Calculated properties

Zn$_{2}$ScSbO$_{6}$ [R3], n-type carriers by HSE06 with spin–orbit coupling -> S (300 K, doping 1e+18 cm⁻³) -356 μV/K, S (300 K, doping 1e+19 cm⁻³) -171 μV/K, S (300 K, doping 1e+20 cm⁻³) -49 μV/K
InSbSe [Pm], n-type carriers by HSE06 with spin–orbit coupling -> S (300 K, doping 1e+18 cm⁻³) -370 μV/K, S (300 K, doping 1e+19 cm⁻³) -180 μV/K, S (300 K, doping 1e+20 cm⁻³) -59 μV/K, S (300 K, doping 1e+21 cm⁻³) -39 μV/K
Ag$_{2}$PdCl$_{4}$ (silver tetrachloropalladate) [Cmce], n-type carriers by r2SCAN with spin–orbit coupling (remark: The undoped crystal's own electrons and holes change the coefficient by 10 μV/K or more up to 10¹⁹ per cm³ at 900 K, and the second set's often at heavier doping and lower temperature too. Those values, of which some even have their sign reversed, hang on the gap, and on giving electrons and holes the same relaxation time. r2SCAN usually makes a gap too narrow. HSE06 gives these bands a gap of 2.32 eV) -> S (300 K, doping 1e+18 cm⁻³) -689 μV/K, S (300 K, doping 1e+19 cm⁻³) -491 μV/K, S (300 K, doping 1e+20 cm⁻³) -297 μV/K, S (300 K, doping 1e+21 cm⁻³) -122 μV/K
K$_{2}$B$_{6}$H$_{6}$ (potassium hexahydro-closo-hexaborate) [Fm$\bar{3}$m], p-type transport by HSE06 with spin–orbit coupling (remark: The holes are so heavy that they may hop rather than move in bands, which the calculation assumes) -> S (300 K, doping 1e+18 cm⁻³) 811 μV/K, S (300 K, doping 1e+19 cm⁻³) 612 μV/K, S (300 K, doping 1e+20 cm⁻³) 414 μV/K, S (300 K, doping 1e+21 cm⁻³) 216 μV/K
HfNCl [R-3m], electrons by HSE06 with spin–orbit coupling -> S (300 K, doping 1e+18 cm⁻³) -593 μV/K, S (300 K, doping 1e+19 cm⁻³) -395 μV/K, S (300 K, doping 1e+20 cm⁻³) -197 μV/K, S (300 K, doping 1e+21 cm⁻³) -37 μV/K
Na4OBr2 [I4/mmm], electrons by HSE06 with spin–orbit coupling -> S (300 K, doping 1e+18 cm⁻³) -354 μV/K, S (300 K, doping 1e+19 cm⁻³) -169 μV/K, S (300 K, doping 1e+20 cm⁻³) -48 μV/K
OsGe$_{2}$ (osmium digermanide) [C2/m], n-type carriers by HSE06 with spin–orbit coupling -> S (300 K, doping 1e+18 cm⁻³) -208 μV/K, S (300 K, doping 1e+19 cm⁻³) -334 μV/K, S (300 K, doping 1e+20 cm⁻³) -151 μV/K, S (300 K, doping 1e+21 cm⁻³) -41 μV/K
CaZnAs [C2/m], p-type transport by r2SCAN with spin–orbit coupling (remark: The undoped crystal's own electrons and holes change the coefficient by 10 μV/K or more up to 10¹⁸ per cm³ at 600 K and up to 10¹⁹ at 900 K, and the second set's often at heavier doping and lower temperature too. Those values hang on the gap, and on giving electrons and holes the same relaxation time. r2SCAN usually makes a gap too narrow. HSE06 gives these bands a gap of 0.77 eV) -> S (300 K, doping 1e+18 cm⁻³) 484 μV/K, S (300 K, doping 1e+19 cm⁻³) 287 μV/K, S (300 K, doping 1e+20 cm⁻³) 108 μV/K, S (300 K, doping 1e+21 cm⁻³) 33 μV/K
defect chalcopyrite ZnGa2S4 [I-4], holes by r2SCAN with spin–orbit coupling -> S (300 K, doping 1e+18 cm⁻³) 639 μV/K, S (300 K, doping 1e+19 cm⁻³) 442 μV/K, S (300 K, doping 1e+20 cm⁻³) 253 μV/K, S (300 K, doping 1e+21 cm⁻³) 99 μV/K
ZnSnSb$_{2}$ (zinc tin antimonide) [I$\bar{4}$2d], p-type transport by r2SCAN with spin–orbit coupling (remark: The undoped crystal's own electrons and holes change the coefficient by 10 μV/K or more up to 10¹⁸ per cm³ at 300 K, up to 10¹⁹ at 600 K and up to 10²⁰ at 900 K, and the second set's often at heavier doping and lower temperature too. Those values, of which some even have their sign reversed, hang on the gap, and on giving electrons and holes the same relaxation time. r2SCAN usually makes a gap too narrow) -> S (300 K, doping 1e+18 cm⁻³) 166 μV/K, S (300 K, doping 1e+19 cm⁻³) 183 μV/K, S (300 K, doping 1e+20 cm⁻³) 63 μV/K
Ru2HfSi [Fm-3m], electrons by HSE06 with spin–orbit coupling -> S (300 K, doping 1e+18 cm⁻³) -686 μV/K, S (300 K, doping 1e+19 cm⁻³) -487 μV/K, S (300 K, doping 1e+20 cm⁻³) -291 μV/K, S (300 K, doping 1e+21 cm⁻³) -110 μV/K
WCoB [Pnma], p-type transport by r2SCAN with spin–orbit coupling (remark: The undoped crystal's own electrons and holes change the coefficient by 10 μV/K or more up to 10²¹ per cm³ at 300 K, up to 10²¹ at 600 K and up to 10²¹ at 900 K, and the second set's often at heavier doping and lower temperature too. Those values, of which some even have their sign reversed, hang on the overlap, and on giving electrons and holes the same relaxation time. r2SCAN can close a real gap. HSE06 gives these bands no gap) -> S (300 K, doping 1e+18 cm⁻³) -5 μV/K, S (300 K, doping 1e+19 cm⁻³) -5 μV/K, S (300 K, doping 1e+20 cm⁻³) -5 μV/K, S (300 K, doping 1e+21 cm⁻³) -2 μV/K
C$_{4}$H$_{9}$NaO$_{7}$ [P$\bar{1}$], p-type transport by r2SCAN with spin–orbit coupling (remark: The holes are so heavy that they may hop rather than move in bands, which the calculation assumes) -> S (300 K, doping 1e+18 cm⁻³) 793 μV/K, S (300 K, doping 1e+19 cm⁻³) 595 μV/K, S (300 K, doping 1e+20 cm⁻³) 396 μV/K, S (300 K, doping 1e+21 cm⁻³) 191 μV/K
Cs2PdC2 [P-3m1], holes by r2SCAN with spin–orbit coupling -> S (300 K, doping 1e+18 cm⁻³) 696 μV/K, S (300 K, doping 1e+19 cm⁻³) 498 μV/K, S (300 K, doping 1e+20 cm⁻³) 300 μV/K, S (300 K, doping 1e+21 cm⁻³) 102 μV/K
ordered Mg$_{0.25}$Cd$_{0.75}$O [P$\bar{4}$3m], p-type transport by r2SCAN with spin–orbit coupling (remark: The undoped crystal's own electrons and holes change the coefficient by 10 μV/K or more up to 10¹⁸ per cm³ at 600 K and up to 10¹⁹ at 900 K, and the second set's often at heavier doping and lower temperature too. Those values, of which some even have their sign reversed, hang on the gap, and on giving electrons and holes the same relaxation time. r2SCAN usually makes a gap too narrow. HSE06 gives these bands a gap of 1.83 eV) -> S (300 K, doping 1e+18 cm⁻³) 807 μV/K, S (300 K, doping 1e+19 cm⁻³) 608 μV/K, S (300 K, doping 1e+20 cm⁻³) 411 μV/K, S (300 K, doping 1e+21 cm⁻³) 218 μV/K
BiInTe2 [R3m], holes by r2SCAN with spin–orbit coupling (remark: The undoped crystal's own electrons and holes change the coefficient by 10 μV/K or more up to 10²⁰ per cm³ at 300 K, up to 10²⁰ at 600 K and up to 10²⁰ at 900 K, and the second set's often at heavier doping and lower temperature too. Those values hang on the overlap, and on giving electrons and holes the same relaxation time. r2SCAN can close a real gap. HSE06 gives these bands no gap) -> S (300 K, doping 1e+18 cm⁻³) 10 μV/K, S (300 K, doping 1e+19 cm⁻³) 16 μV/K, S (300 K, doping 1e+20 cm⁻³) 61 μV/K, S (300 K, doping 1e+21 cm⁻³) 35 μV/K